DFT results

LuZrNS2 (P21/c) was studied in HSE06, where its magnetic moment per atom equals 0.0 μB per atom. BaAg6O8 (Fm-3m) was studied in r²SCAN, where its magnetic moment per atom equals 0.0 μB per atom. AlB<sub>4</sub>Li (P6/mmm) was studied in r²SCAN, where its magnetic moment per atom equals 0.0 μB per atom. Within r²SCAN, O<sub>6</sub>Sr<sub>2</sub>TeZn (P2<sub>1</sub>/c) is found to have a magnetic moment per atom of 0.0 μB per atom. Br<sub>4</sub>In<sub>2</sub>OTi (P4mm) was studied in r²SCAN, where its magnetic moment per atom equals 0.0 μB per atom. Within r²SCAN, AuLi<sub>3</sub>Se<sub>2</sub> (Ibam) is found to have a magnetic moment per atom of 0.0 μB per atom. Within PBE, Hf2Ta2TeSe (Pmma) is found to have a magnetic moment per atom of 0.0 μB per atom. BaTeO3 (P21/m) was studied in r²SCAN, where its magnetic moment per atom equals 0.0 μB per atom. Within r2SCAN+rVV10, orthorhombic perovskite barium uranate(IV) is found to have a magnetic moment per atom of 0.4 μB per atom. Al<sub>2</sub>CoNiO<sub>6</sub> (R3) was studied in r2SCAN+U, where its magnetic moment per atom equals 0.0 μB per atom. TbTl<sub>9</sub> (P4/mmm) was studied in r²SCAN (remark: 4f moments left out), where its magnetic moment per atom equals 0.0 μB per atom. Within r2SCAN+U+rVV10, layered LiO<sub>2</sub>V (remark: the magnetic order is undecided) is found to have a magnetic moment per atom of 0.0 μB per atom. Within PBE, LaTaO4 (I41/a) is found to have a magnetic moment per atom of 0.0 μB per atom. Cs4BeAs2 (R-3m) was studied in PBE, where its magnetic moment per atom equals 0.0 μB per atom. CoH<sub>7</sub>K<sub>2</sub> (P3m1) was studied in PBE, where its magnetic moment per atom equals 0.0 μB per atom. AlO<sub>4</sub>V<sub>2</sub> (I4<sub>1</sub>/amd) was studied in r2SCAN+U, where its magnetic moment per atom equals 0.0 μB per atom. Within r²SCAN, Ni<sub>8</sub>ScSn<sub>4</sub>Tm<sub>3</sub> (Pm-3m) (remark: 4f moments left out) is found to have a magnetic moment per atom of 0.0 μB per atom. Within r²SCAN, As<sub>2</sub>Ru<sub>2</sub>Y (I4/mmm) is found to have a magnetic moment per atom of 0.0 μB per atom. Within r²SCAN, AlCrVO7 (P21) is found to have a magnetic moment per atom of 0.0 μB per atom. Within r²SCAN, ordered Ta<sub>0.5</sub>Nb<sub>0.5</sub>Ni<sub>2</sub> (P4/mmm) is found to have a magnetic moment per atom of 0.0 μB per atom. Within r2SCAN+U, CoF<sub>6</sub>W (C2) is found to have a magnetic moment per atom of 0.1 μB per atom. Within r²SCAN, GeO<sub>8</sub>Zr<sub>3</sub> (P-43m) is found to have a magnetic moment per atom of 0.0 μB per atom. Within r²SCAN, Na<sub>4</sub>O<sub>10</sub>Sn<sub>3</sub>Zn<sub>2</sub> (Cm) is found to have a magnetic moment per atom of 0.0 μB per atom. Sn2P2BrCl (P21) was studied in r2SCAN+rVV10, where its magnetic moment per atom equals 0.0 μB per atom.